DFT results

crystal	space group	functional	result
trigonal In$_4$Al$_2$P$_3$Sb$_3$	P3m1	MACE-MPA-0 (machine-learned potential)	conventional cell volume 349.3 Å³; number of formula units Z 1
rhombohedral Ga$_4$AlP$_5$	R3m	PET-OMAD-S (machine-learned potential)	conventional cell volume (hexagonal axes) 605.4 Å³; number of formula units Z 3
IrAgCu2Al4	Cmm2	mBEEF	conventional cell volume (Z = 2) 219.5 Å³
Ga2AlAs3	P3m1	PBEsol	conventional cell volume (Z = 1) 136.6 Å³
tetragonal Y$_{17}$Zr$_2$N$_{21}$	I4/mmm	r²SCAN	conventional cell volume 1123 Å³; number of atoms in the cell 80
chalcopyrite AgGaTe$_2$	-	AM05	conventional cell volume (Z = 4) 482.4 Å³; volume per atom 30.15 Å³
trigonal ordered Ge$_{0.25}$Si$_{0.75}$O$_2$	P3	rigid-ion Morse (force field)	conventional cell volume (12 atoms) 211.4 Å³
orthorhombic BiICl$_2$	Cmcm	r2SCAN+rVV10	conventional cell volume (Z = 4) 467.4 Å³
C15 LuRh2	Fd-3m	r²SCAN	conventional cell volume (Z = 8) 407.8 Å³
orthorhombic CdZr$_3$O	Cmcm	PET-MAD-S 1.6 (machine-learned potential)	conventional cell volume 364.4 Å³; number of formula units Z 4
tetragonal TiAs	P4/nmm	AM05	conventional cell volume 66.65 Å³; number of atoms in the cell 4; volume per atom 16.66 Å³
monoclinic Hf$_3$ZrS$_5$Se$_3$	Pm	PBE+D3(BJ)	conventional cell volume (12 atoms) 271.2 Å³
stannite Cu$_2$ZnGeSe$_4$	I$\bar{4}$2m	CHGNet 0.3.0+D3(BJ) (machine-learned potential)	conventional cell volume (16 atoms) 342.9 Å³
tetragonal CrSbO$_4$	I4$_1$md	r2SCAN+U	conventional cell volume 259.9 Å³; number of atoms in the cell 24
rhombohedral Rb$_3$VSeTe$_3$	R3m	PBEsol	conventional cell volume (hexagonal axes, Z = 3) 930.5 Å³
SrZn3Ga	I4mm	MACE-MPA-0 (machine-learned potential)	conventional cell volume (10 atoms) 210.0 Å³; volume per atom 21.00 Å³